Simulation summary

Formula	Theory	Remark	Result
P3_221 SiO2(01-11) with an I4/mmm Li2CN2(101) overlayer	r2SCAN+rVV10	-	interfacial work of separation 1.28 J/m2; minimum distance across the interface d_min 1.71 Å; interface dipole (ID) -1.63 eV
F-43m AlAs(110) with a Pm-3m SrZrO3(110) overlayer	r2SCAN+rVV10	-	interfacial work of separation 1.97 J/m2; minimum distance across the interface d_min 1.77 Å; interface dipole (ID) -1.35 eV
Au(001)/SnO2(100) (rutile structure)	r2SCAN+rVV10	this method failed a lab check: a work of adhesion's change between two substrates	interfacial work of separation 0.79 J/m2; effective work of adhesion min(W_sep, 2γ_metal) 0.79 J/m2; equilibrium contact angle 116 degrees
Ia-3 Sc2O3(110) with a P-4m2 AlGaAs2(112) [zincblende (110)] overlayer	r2SCAN+rVV10	-	interfacial work of separation 0.796 J/m2; minimum distance across the interface d_min 1.75 Å; interface dipole (ID) 2.06 eV